DFT results

Crystal	Symmetry	Theory	States at the Fermi level per eV per atom of its element (Ca 3d)	States at the Fermi level per eV per atom of its element (Rh 4d)
Ca2Mg3Rh2	C2/m	r²SCAN	0.37	0.43